Calculated properties

With r2SCAN+U+rVV10, we obtain for Mo6PCl17 (space group Imm2) an atomic volume of 24.3 Å³/atom.
Calculations on Y2ZnAs2Se (space group P3m1) with r2SCAN+rVV10 yield a magnetic moment per atom of 0.00 μ_B/atom.
Calculations on YPdGa2 (space group R-3m) with r2SCAN yield an ab-plane ρ × λ of 11.91 10⁻¹⁶ Ω m² and a product of resistivity and electron mean free path along the c direction of 34.61 10⁻¹⁶ Ω m².
Calculations on NiNb2O6 (space group P42/mnm) with r2SCAN+U yield an E_above_hull of 30 meV atom⁻¹ and a calculated density of 5.55 g/cm3.
Calculations on Ag2InAlO4 (space group P-3m1) (at 300 kelvin) with r2SCAN yield a cubic anharmonic force as a percentage of the harmonic force at classical thermal displacements of 17, a four-phonon share of heat-carrying phonon scattering in per cent of 14 and a percentage contribution of tunneling to thermal conductivity of 1.
Calculations on Na3LiZn2Si2S8 (space group P-4) with r2SCAN yield a misfit strain for the best symmetry-preserving match to InP(001) of 2.8 %, a lattice mismatch strain with InP(001) for the best simple match that retains symmetry of 2.8 % and an epitaxial strain on InP(001) (best simple match) of 2.8 %.
Calculations on Hf3Pd (space group P4/mmm) with r2SCAN yield a K0 of 129 GPa.
With OFR2, we obtain for C6H9N3S2 (space group P2_1) ((001)-plane biaxial strain: +1.5%) a conduction-band effective mass of 2.14 mₑ.
With r2SCAN with HSE06's shift, we obtain for 50HfO2·28MgO·22ZrO2 glass (remark: a learned potential made the glass) a calculated E_Tauc of 5.37 eV and a refractive index (633 nm) of 2.030.
With r2SCAN+U, we obtain for KVPO4·H2O (space group Pmn2_1) an E_above_hull of 20 meV atom⁻¹ and a calculated density of 3.01 g/cm3.
With r2SCAN, we obtain for Na5WO4N (space group Cmc21) (remark: signs depend on the cell's orientation) an electronic term of the EO tensor element r33 of -0.75 pm/V, an electronic term of the EO tensor element r23 of 0.61 pm/V, an electronic term of the EO tensor element r42 of 0.62 pm/V, an electronic term of the EO tensor element r51 of 0.14 pm/V and an electronic term of the EO tensor element r13 of 0.14 pm/V.
Calculations on CrPt9Al2 (space group P4/mmm) with r2SCAN yield a Vzz(Al) of -0.07 ×10²¹ V/m², an electric field gradient asymmetry η at the aluminum nucleus of 0.00, an abs(CQ) for Al of 0.242 MHz and a highest pure quadrupole resonance frequency of aluminum of 0.073 MHz.
Calculations on La3CoNi (space group C2/m) with r2SCAN yield a Vzz(Co) of -5.29 ×10²¹ V/m², an electric field gradient asymmetry η at the cobalt nucleus of 0.59, an abs(CQ) for Co of 53.7 MHz, a highest pure quadrupole resonance frequency of cobalt of 11.1 MHz, a Vzz(Ni) of 4.53 ×10²¹ V/m² and an electric field gradient asymmetry η at the nickel nucleus of 0.80.
With r2SCAN, we obtain for HfTiC (space group C2/m) a worst-axis ρ0λ of 26.4 ×10⁻¹⁶ Ω m².
Calculations on C12H11ClN4O (space group P-1) with r2SCAN+rVV10 yield an elastic modulus c45 of 4.2 GPa, an elastic modulus c46 of -0.5 GPa and an elastic modulus c56 of -4.5 GPa.
Calculations on MgZn7O8 (space group Cm) with r2SCAN yield an atomic volume of 11.8 Å³/atom.
With N12, we obtain for TiCoGe (space group Pnma) an E_form of -0.80 eV per atom.
With r2SCAN, we obtain for Pd5Zn3 (space group Pbam) a 400–700 nm absorption cross section per volume of a sphere in water in the small-particle limit of 19 μm²/μm³ and a 700–1350 nm absorption cross section per volume of a sphere in water in the small-particle limit of 3.7 μm²/μm³.
With r2SCAN+rVV10, we obtain for IrCdIn (space group Pmmm) a shear modulus of 56 GPa and a tensile modulus of 146 GPa.
Calculations on Ir4Zn3Ga (space group I4/mmm) with r2SCAN yield an interband ε2 at 0.5 eV of 35, an interband ε2 at 0.75 eV of 17, an interband ε2 at 1 eV of 8.4, an interband ε2 at 1.25 eV of 4.8, an interband ε2 at 1.5 eV of 4.0 and an interband ε2 at 2 eV of 7.4.
With r2SCAN, we obtain for Sc5Rh (space group C2/m) a K0 of 68 GPa.
With r2SCAN + spin-orbit coupling, we obtain for hole transport in ZnBeS2 (space group I-42d) a S at carrier concentration 1e+18 cm⁻³ and T = 300 K of 567 μV/K, a S at carrier concentration 1e+19 cm⁻³ and T = 300 K of 372 μV/K, a S at carrier concentration 1e+20 cm⁻³ and T = 300 K of 198 μV/K and a S at carrier concentration 1e+21 cm⁻³ and T = 300 K of 71 μV/K.
With r2SCAN, we obtain for MoPt9Sn2 (space group P4/mmm) a magnetisation μ0M of 0.092 T and a P(EF) of 45 %.
With r2SCAN, we obtain for Er5Co2Te2 (space group Cmcm) an Er-5d N(EF) per eV per Er atom of 0.57, a Co-3d N(EF) per eV per Co atom of 0.40, a Te-5s N(EF) per eV per Te atom of 0.008 and a Te-5p N(EF) per eV per Te atom of 0.059.
With r2SCAN, we obtain for DyRh3B2 (space group P6/mmm) a density of electronic states at εF of 0.35 per eV per atom.
Calculations on HfFeB4 (110) (space group Cmmm) (11.1 Å thick film) with WC yield a density of electronic states g(E) within roughly 0.2 eV on either side of the Fermi level of 0.467 states/eV per atom.
With r2SCAN, we obtain for ZnHfN2 (space group P3m1) (at 300 K) a lattice thermal conductivity of 8.6 W m⁻¹ K⁻¹, an isotopically pure lattice thermal conductivity of 8.7 W m⁻¹ K⁻¹, a polycrystalline lattice thermal conductivity (100 nm grain size) of 5.7 W m⁻¹ K⁻¹, a phonon thermal diffusivity of 3.2 mm²/s, a constant-volume volumetric heat capacity ρc_v of 2.69 MJ/(m³ K) and a heat-capacity-weighted anharmonic linewidth-to-frequency ratio in percent of 3.3.
Calculations on KScSSe (space group P3m1) with HSE06 yield an atomic volume of 26.9 Å³/atom.
Calculations on O_i× in Nb4GaS8 (space group F-43m) (vs. pure elements, 26 atoms/cell) with LDA (remark: doubtful: it includes the strain energy of another functional's geometry) yield a formation energy of -0.95 eV.
Calculations on GaCr3HfSe8 (space group R3m) (at 300 kelvin) with r2SCAN yield a lattice thermal conductivity along the a axis of 6.4 W m⁻¹ K⁻¹, a b-axis lattice thermal conductivity of 6.4 W m⁻¹ K⁻¹ and a LTC along the c-axis of 6.6 W m⁻¹ K⁻¹.
With HSE06, we obtain for Rh on Zr's site in amorphous ZrO2 (mean over sites) (remark: this method failed its lab check; a learned potential made the glass) a (+/0) charge transition level above the VBM of 1.36 eV, a (+/0) charge transition level below the CBM of 3.85 eV, a (0/-) charge transition level above the VBM of 1.95 eV, a (0/-) charge transition level below the CBM of 3.26 eV, a (-/2-) charge transition level above the VBM of 3.40 eV and a (-/2-) charge transition level below the CBM of 1.81 eV.
Calculations on Ca2CdAsSb (100) (space group Cmc2_1) (6.6 Å thick film) with TASK yield an E_vac − E_VBM of 3.94 eV.